Calculated properties

## Li2FeSiO4 (I212121)
r2SCAN+U results
volume of the unit cell: 347.8 Å³
number of formula units Z: 4

## Ti₂CrIr₂CuGa₂ (P-4m2, no. 115)
MACE-MPA-0 (machine-learned potential) results
volume of the unit cell (Z = 1): 113.8 Å³